First-principles data

Q: What does r2SCAN give for Sr2TiReO6 [P4/nbm]?
A: The volume of the conventional unit cell (40 atoms) is 487.6 Å³.

Q: What does OFR2 give for orthorhombic Y-Pd-Ga compound Y2PdGa [Amm2, No. 38]?
A: The unit cell volume (Z = 2) is 179.6 Å³ and the volume per atom is 22.45 Å³.

Q: What does PET-MAD-S 1.6 (machine-learned potential) give for GeSnSTe [P4/mmm]?
A: The cell volume (4 atoms) is 106.0 Å³.

Task: estimate the PET-MAD-S 1.6 (machine-learned potential) result for monoclinic Cd3Zn2Se4Te [Cm, No. 8].
Answer: cell volume 547.6 Å³, number of formula units Z 2 and volume per atom 27.38 Å³

Task: estimate the PBE result for monoclinic ordered Hf0.5Ti0.5Si [P2_1/m, No. 11].
Answer: volume of the conventional unit cell 129.4 Å³, number of atoms in the cell 8 and volume per atom 16.18 Å³

Q: What does rVV10 give for triclinic C16H11N3 [P-1, No. 2]?
A: The unit cell volume is 569.9 Å³ and the number of formula units Z is 2.

Q: What does HSE06 give for defect chalcopyrite zinc aluminum selenide?
A: The unit cell volume (14 atoms) is 341.3 Å³ and the volume per atom is 24.38 Å³.

Q: What does r2SCAN+rVV10 give for GeTe [Cmcm]?
A: The conventional cell volume is 246.6 Å³ and the number of formula units Z is 4.

Task: estimate the r2SCAN result for rhombohedral BaMn3S4 (barium manganese sulfide) [R-3m, No. 166].
Answer: conventional cell volume (hexagonal axes, Z = 3) 492.7 Å³

Task: estimate the PBE result for tetragonal Hf-Ir-Pt-Sn compound Hf3Ir2Pt13Sn2 [P4/mmm, No. 123].
Answer: unit cell volume 328.6 Å³, number of atoms in the cell 20 and volume per atom 16.43 Å³

Q: What does r2SCAN give for tetragonal RaWS4 (radium tungsten sulfide) [P4/nbm, No. 125]?
A: The unit cell volume is 402.1 Å³ and the number of atoms in the cell is 12.

Q: What does WC give for cubic NaSrTiBiO6 [F-43m, No. 216]?
A: The unit cell volume is 526.6 Å³ and the number of atoms in the cell is 40.

Task: estimate the r2SCAN+rVV10 result for tetragonal ScTaO3S [P4/nmm, No. 129].
Answer: conventional cell volume 139.2 Å³ and number of atoms in the cell 12

Task: estimate the SevenNet-l3i5+D3(BJ) (machine-learned potential) result for LiErO2 [I41/amd].
Answer: volume of the unit cell (Z = 4) 195.2 Å³ and volume per atom 12.20 Å³

Task: estimate the r2SCAN+rVV10 result for monoclinic scandium orthovanadate [P2/c, No. 13].
Answer: volume of the conventional unit cell (Z = 2) 121.1 Å³ and volume per atom 10.09 Å³

Q: What does r2SCAN give for cubic strontium cobaltate?
A: The cell volume (5 atoms) is 55.00 Å³ and the volume per atom is 11.00 Å³.

Task: estimate the r2SCAN result for Sc2Ti2C [P-3m1].
Answer: unit cell volume (5 atoms) 87.40 Å³

Q: What does PBE give for orthorhombic tritantalum pentanitride?
A: The conventional cell volume (Z = 4) is 416.7 Å³.

Q: What does PBEsol give for tetragonal Mg-Sn-Al compound Mg6SnAl [P4/mmm, No. 123]?
A: The unit cell volume (8 atoms) is 170.6 Å³ and the volume per atom is 21.32 Å³.

Task: estimate the r2SCAN+rVV10 result for tetragonal MgHgZn2Te4 (magnesium mercury zinc telluride) [I-42m, No. 121].
Answer: unit cell volume 495.2 Å³ and number of atoms in the cell 16

Q: What does PET-OMat-S (machine-learned potential) give for NiAs-type CrSb [P63/mmc]?
A: The unit-cell volume is 82.05 Å³ and the number of formula units Z is 2.

Task: estimate the RPBE result for trigonal PbSi2 (lead silicide) [P3m1, No. 156].
Answer: volume of the unit cell (Z = 2) 168.6 Å³ and volume per atom 28.09 Å³

Task: estimate the PBEsol result for tetragonal Re3MoO12 (rhenium molybdenum oxide) [P4/mmm, No. 123].
Answer: unit cell volume 214.6 Å³ and number of formula units Z 1

Task: estimate the r2SCAN+rVV10 result for Pd2ZrGa [Fm-3m].
Answer: unit-cell volume (Z = 4) 260.6 Å³

Task: estimate the r2SCAN result for monoclinic Sr-Zn-Al compound Sr3Zn4Al2 [C2/m, No. 12].
Answer: volume of the conventional unit cell 449.6 Å³ and number of formula units Z 2

Q: What does PBEsol give for tetragonal Pb2BiTaO6 (lead bismuth tantalum oxide) [P4/mmm, No. 123]?
A: The conventional cell volume (10 atoms) is 149.7 Å³.

Task: estimate the r2SCAN result for tetragonal Ga-Al compound GaAl8 [I4/mmm, No. 139].
Answer: unit cell volume (18 atoms) 288.2 Å³

Task: estimate the PBE result for rutile hafnium dioxide.
Answer: cell volume 74.70 Å³, number of formula units Z 2 and volume per atom 12.45 Å³

Q: What does PBEsol give for tetragonal Zr2N2O [I4/mmm, No. 139]?
A: The unit-cell volume (10 atoms) is 175.6 Å³.

Task: estimate the HSE06+D3 result for orthorhombic CsCu2I3 (cesium copper iodide) [Cmcm, No. 63].
Answer: conventional cell volume (24 atoms) 785.8 Å³ and volume per atom 32.74 Å³

Task: estimate the LDA result for trigonal PbGeSi4 [P3m1, No. 156].
Answer: unit cell volume (Z = 1) 138.3 Å³ and volume per atom 23.05 Å³

Q: What does r2SCAN give for orthorhombic trisodium dithiophosphate [Pbca, No. 61]?
A: The cell volume V (Z = 8) is 1150 Å³.